Computed values

Calculations on RhGeO<sub>4</sub> in Cmmm with SevenNet-l3i5 (machine-learned potential) yield a unit cell volume of 124.7 Å³ and a number of atoms in the cell of 12.

Calculations on InSc<sub>4</sub>N<sub>5</sub> in R-3m with PET-OMat-S (machine-learned potential) yield a cell volume V (hexagonal axes) of 354.8 Å³ and a number of atoms in the cell of 30.

Calculations on ZrHfSi in Ima2 with PBEsol yield a unit cell volume of 222.3 Å³, a number of formula units Z of 4 and a volume per atom of 18.52 Å³.

With r²SCAN+U, we obtain for KGdFeO3 in Cmcm a cell volume (24 atoms) of 414.2 Å³.